First-principles data

r²SCAN gives YAuZn (P-62m) an energy above the hull (EAH) of 8 meV/atom, an energy of cohesion of 3.75 eV atom⁻¹, a DOS at the Fermi level of 0.63 per eV per atom, a band-structure Sommerfeld coefficient γ_band of 4.47 mJ/(mol K²), a crystallographic density Dx of 9.46 g/cm3 and a formation energy with SOC of -0.774 eV atom⁻¹.